First-principles data

compound	space group	method	remark	result
As2Mg	I4_122	HSE06 + SOC	-	undoped conductivity over relaxation time (900 K) 0.00036 ×10¹⁸ per Ω m s
β-AuSe	-	r²SCAN + SOC	The undoped crystal's own electrons and holes change the coefficient by 10 μV/K or more up to 10²⁰ per cm³ at 300 K, up to 10²⁰ at 600 K and up to 10²⁰ at 900 K, and the second set's often at heavier doping and lower temperature too. Those values, of which some even have their sign reversed, hang on the overlap, and on giving electrons and holes the same relaxation time. r2SCAN can close a real gap. HSE06 gives these bands a gap of 0.15 eV	undoped conductivity over relaxation time (third, 300 K) 1.9 ×10¹⁸ per Ω m s; undoped conductivity over relaxation time (third, 600 K) 3.6 ×10¹⁸ per Ω m s; undoped conductivity over relaxation time (third, 900 K) 5.6 ×10¹⁸ per Ω m s
B2Ir5Mg2Si	P4/mbm	HSE06 + SOC	-	undoped conductivity over relaxation time (a, 300 K) 200 ×10¹⁸ per Ω m s; undoped conductivity over relaxation time (a, 600 K) 200 ×10¹⁸ per Ω m s; undoped conductivity over relaxation time (a, 900 K) 200 ×10¹⁸ per Ω m s; undoped conductivity over relaxation time (c, 300 K) 470 ×10¹⁸ per Ω m s; undoped conductivity over relaxation time (c, 600 K) 470 ×10¹⁸ per Ω m s; undoped conductivity over relaxation time (c, 900 K) 460 ×10¹⁸ per Ω m s
spinel S4Y2Zn	-	HSE06 + SOC	-	undoped conductivity over relaxation time (900 K) 0.00029 ×10¹⁸ per Ω m s
Cd2HgSeTe2	Cmc2_1	r²SCAN + SOC	The undoped crystal's own electrons and holes change the coefficient by 10 μV/K or more up to 10¹⁸ per cm³ at 600 K and up to 10¹⁹ at 900 K, and the second set's often at heavier doping and lower temperature too. Those values, of which some even have their sign reversed, hang on the gap, and on giving electrons and holes the same relaxation time. r2SCAN usually makes a gap too narrow. HSE06 gives these bands a gap of 0.78 eV	undoped conductivity over relaxation time (300 K) 0.00024 ×10¹⁸ per Ω m s; undoped conductivity over relaxation time (600 K) 0.046 ×10¹⁸ per Ω m s; undoped conductivity over relaxation time (900 K) 0.32 ×10¹⁸ per Ω m s
HoSe2	P4/nmm	r²SCAN + SOC	The undoped crystal's own electrons and holes change the coefficient by 10 μV/K or more up to 10²⁰ per cm³ at 300 K, up to 10²¹ at 600 K and up to 10²¹ at 900 K, and the second set's often at heavier doping and lower temperature too. Those values hang on the overlap, and on giving electrons and holes the same relaxation time. r2SCAN can close a real gap	undoped conductivity over relaxation time (300 K) 600 ×10¹⁸ per Ω m s; undoped conductivity over relaxation time (600 K) 600 ×10¹⁸ per Ω m s; undoped conductivity over relaxation time (900 K) 590 ×10¹⁸ per Ω m s
rock-salt ScAs	Fm-3m	r²SCAN + SOC	The undoped crystal's own electrons and holes change the coefficient by 10 μV/K or more up to 10²¹ per cm³ at 300 K, up to 10²¹ at 600 K and up to 10²¹ at 900 K, and the second set's often at heavier doping and lower temperature too. Those values, of which some even have their sign reversed, hang on the overlap, and on giving electrons and holes the same relaxation time. r2SCAN can close a real gap. HSE06 gives these bands no gap	undoped conductivity over relaxation time (300 K) 140 ×10¹⁸ per Ω m s; undoped conductivity over relaxation time (600 K) 140 ×10¹⁸ per Ω m s; undoped conductivity over relaxation time (900 K) 140 ×10¹⁸ per Ω m s
ordered Hg0.5Zn0.5S	Pmn2_1	HSE06 + SOC	-	undoped conductivity over relaxation time (900 K) 0.00062 ×10¹⁸ per Ω m s